Calculated properties

Ga1 Mg4 Pd1 [I422, no. 97] | rMS-RPBEl | unit cell volume: 236.8 Å³ | number of atoms in the cell: 12
Al1 In1 O3 [R3c, no. 161] | MACE-MPA-0 (machine-learned potential) | unit cell volume (hexagonal axes): 316.6 Å³ | number of formula units Z: 6
Ta2 Te5 [I4/mmm, no. 139] | DFT (PBEsol) | unit cell volume: 696.8 Å³ | number of atoms in the cell: 14 | volume per atom: 49.77 Å³
Al5 Co1 [I4/mcm, no. 140] | DFT (r2SCAN) | unit cell volume (Z = 4): 367.0 Å³